Computed values

Hg2Cd [P6_3/mmc] / r2SCAN+rVV10 / net magnetic moment per formula unit: 0.00 μB
Sc5Ge2Sb2 [Cmce] / r2SCAN meta-GGA (remark: the magnetic order is undecided) / net magnetic moment per formula unit: 0.6 μB
MgCo2Cd [P4/mmm] / PBEsol+SOC (remark: not the ground state) / net magnetic moment per formula unit: 2.35 μB
Fe2PtNi5 [P4/mmm] / DFT (PBEsol) (remark: another spin order may be lower) / net magnetic moment per formula unit: 9.57 μB
K3SbH2 [P3_1] / r2SCAN+rVV10 / net magnetic moment per formula unit: 0.00 μB
Ra4S3 [Pm-3m] / r2SCAN+rVV10 / net magnetic moment per formula unit: 0.00 μB
BiHf7Si7BO32 [Pmm2] / r2SCAN+rVV10 / net magnetic moment per formula unit: 0.00 μB
CaHgCl4 [P2_1/c] / r2SCAN meta-GGA / net magnetic moment per formula unit: 0.00 μB
Zr2Fe12P7 [P-6] / r2SCAN meta-GGA (remark: the magnetic order is undecided) / net magnetic moment per formula unit: 0.00 μB
CaRu2TiO6 [R32] / DFT (PBE) (remark: another spin order may be lower) / net magnetic moment per formula unit: 1.81 μB
Ag2NiPdO4 [P2/m] / r2SCAN+U / net magnetic moment per formula unit: 0.00 μB
Tl5CrF9 [Pmc2_1] / r2SCAN meta-GGA (remark: another spin order may be lower) / net magnetic moment per formula unit: 2.00 μB